DFT results

| crystal | symmetry | functional | result | experiment |
|---|---|---|---|---|
| double perovskite Ba<sub>2</sub>MgTeO<sub>6</sub> | - | DFT-r2SCAN | ε<sub>∞</sub> 3.75; ε<sub>0</sub> − ε<sub>∞</sub> 10.6; index of refraction 1.94; optical birefringence 0.000; reflectivity below the band gap 0.102; electronic polarizability 15.4 Å³ per formula unit | - |
| Mg<sub>2</sub>PdO<sub>4</sub> | Imma, no. 74 | DFT-HSE06 | ε<sub>∞</sub> 4.58; index of refraction 2.14; optical birefringence 0.512; reflectivity below the band gap 0.132; electronic polarizability 9.91 Å³ per formula unit | - |
| PdAsO<sub>4</sub> | Cm, no. 8 | DFT-HSE06 | ε<sub>∞</sub> 7.19; index of refraction 2.68; optical birefringence 0.584; reflectivity below the band gap 0.209; electronic polarizability 10.6 Å³ per formula unit | - |
| post-aragonite barium carbonate | - | DFT-HSE06 | ε<sub>∞</sub> 2.97; index of refraction 1.72; optical birefringence 0.160; reflectivity below the band gap 0.071; electronic polarizability 6.30 Å³ per formula unit | BaCO3 (witherite, Pnma): refractive index = 1.6 (powder, pigment, direction-averaged), size of the birefringence = 0.148 (at 589 nm, gamma minus alpha) |